DFT results

* K$_2$LiPSe$_4$ [Fddd]: r2SCAN+rVV10 electron density-of-states effective mass 2.1 m_e, N$_C$ (300 K) 7.5e+19 per cm³, gap to the next-higher conduction band 0.29 eV, hole effective mass 1.2 m_e, density of states effective mass of holes 2.0 m_e, effective DOS N$_v$ (T = 300 K) 6.9e+19 per cm³
* strontium calcium sulfide Sr$_5$CaS$_6$ [C2/m]: r2SCAN+rVV10 electron density-of-states effective mass 1.0 m_e, N$_C$ (300 K) 2.6e+19 per cm³, gap to the next-higher conduction band 0.62 eV, hole effective mass 0.93 m_e, density of states effective mass of holes 2.0 m_e, effective DOS N$_v$ (T = 300 K) 7e+19 per cm³
* K3NdSm2S6 [C2/m]: r2SCAN+rVV10 electron density-of-states effective mass 1.4 m_e, N$_C$ (300 K) 4e+19 per cm³, gap to the next-higher conduction band 0.46 eV, hole effective mass 0.94 m_e, density of states effective mass of holes 1.7 m_e, effective DOS N$_v$ (T = 300 K) 5.6e+19 per cm³
* strontium copper scandium selenide SrCuScSe$_3$ [Cmcm]: DFT-r2SCAN electron density-of-states effective mass 0.87 m_e, N$_C$ (300 K) 2e+19 per cm³, gap to the next-higher conduction band 0.16 eV, hole effective mass 0.63 m_e, density of states effective mass of holes 0.76 m_e, effective DOS N$_v$ (T = 300 K) 1.7e+19 per cm³
* raspite (PbWO$_4$): DFT-r2SCAN electron density-of-states effective mass 6.0 m_e, N$_C$ (300 K) 3.7e+20 per cm³, gap to the next-higher conduction band 0.00 eV, hole effective mass 0.91 m_e, density of states effective mass of holes 1.1 m_e, effective DOS N$_v$ (T = 300 K) 3e+19 per cm³
* NaLiY2F8 [Cmcm]: DFT-r2SCAN electron density-of-states effective mass 0.66 m_e, N$_C$ (300 K) 1.4e+19 per cm³, gap to the next-higher conduction band 0.64 eV, hole effective mass 6.6 m_e, density of states effective mass of holes 7.7 m_e, effective DOS N$_v$ (T = 300 K) 5.4e+20 per cm³
* sodium silver hafnium selenide Na$_2$Ag$_2$HfSe$_4$ [C2/m]: DFT-r2SCAN electron density-of-states effective mass 1.1 m_e, N$_C$ (300 K) 3e+19 per cm³, gap to the next-higher conduction band 0.65 eV, hole effective mass 0.55 m_e, density of states effective mass of holes 0.95 m_e, effective DOS N$_v$ (T = 300 K) 2.3e+19 per cm³
* silver indium chromium sulfide AgInCr$_4$S$_8$ [F-43m]: DFT-r2SCAN electron density-of-states effective mass 0.14 m_e, N$_C$ (300 K) 1.4e+18 per cm³, energy separation to the next conduction band of the same spin 0.91 eV, energy offset to the CBM of the other spin channel 0.59 eV, hole effective mass 4.3 m_e, density of states effective mass of holes 12 m_e